r²SCAN gives Co-Hf-Mo-B metallic glass (13 at.% Hf, 8 at.% Mo and 6 at.% B, balance Co) (remark: a learned potential made the glass) a harmonic lattice specific heat CV at 500 K of 0.323 kJ/(kg K) and a harmonic lattice specific heat CV at 600 K of 0.326 kJ/(kg K).

r²SCAN predicts that cubic perovskite CsMgF₃ has a bulk elastic modulus of 73 GPa.

HSE06 with spin–orbit coupling predicts that holes in Y₄N₂Te₂S (space group C2/m) has a S (600 K, doping 1e+18 cm⁻³) of 569 μV K⁻¹, a S (600 K, doping 1e+19 cm⁻³) of 372 μV K⁻¹, a S (600 K, doping 1e+20 cm⁻³) of 184 μV K⁻¹ and a S (600 K, doping 1e+21 cm⁻³) of 70 μV K⁻¹.

r²SCAN gives MnPd₂Ag (space group P4/mmm) an absorption cross section per unit volume of a small sphere in water from 400 to 700 nm of 14 μm²/μm³ and an absorption cross section per unit volume of a small sphere in water from 700 to 1350 nm of 4.3 μm²/μm³.

r²SCAN gives a random alloy of Sc2S0.35Se2.65 (space group Fddd) a V/N of 23.9 Å³/atom.

r²SCAN gives Hf₂ZrPd₄As₄ (space group Pm) a stiffness coefficient c11 of 175 GPa, a stiffness coefficient c12 of 102 GPa, a stiffness coefficient c13 of 89.7 GPa, a stiffness coefficient c22 of 200 GPa, a stiffness coefficient c23 of 113 GPa and a stiffness coefficient c33 of 244 GPa.

HSE predicts that LiTl₂AlCl₆ (space group Fm3̄m) has a calculated energy gap of 5.24 eV.

r²SCAN predicts that Y3CuAl2 (space group P4/mmm) has a mean atoms-in-molecules (AIM) charge on Y of 1.41 e, a mean atoms-in-molecules (AIM) charge on Cu of -1.45 e and a mean atoms-in-molecules (AIM) charge on Al of -1.40 e.

r²SCAN predicts that V4MoMn5 (space group P4/mmm) (remark: may be wrong, to judge by measurements) has a Curie point temperature of 2380 K, a MFA critical temperature Tc of 3630 K, a TCW of -6500 K and a width of the magnon spectrum of 929 meV.

PET-OMat-S (machine-learned potential) gives ThSi2-type YSi2 (space group I41/amd) a lowest optical-branch frequency at the BZ center (negative for an imaginary mode) of 95.70 cm⁻¹.

r²SCAN gives BaPt₄As₆ (space group C2/c) a Vzz(Ba) of -4.82 ×10²¹ V/m², a quadrupole asymmetry parameter for barium of 0.39, a magnitude of CQ(Ba) of 27.5 MHz and a Ba NQR frequency ν_NQR (highest line) of 14.1 MHz.

r²SCAN gives BaZn2Ga3 (space group P6/mmm) a colour parameter L* of 84, a color coordinate a* of 0.00, a color parameter b* of -5 and a C* of 5.